[r2SCAN] AlNbZr [Pnma]: net magnetic moment μ = 0.0 μB per atom
[PBE] PaCo3B2 [P6/mmm]: net magnetic moment μ = 0.1 μB per atom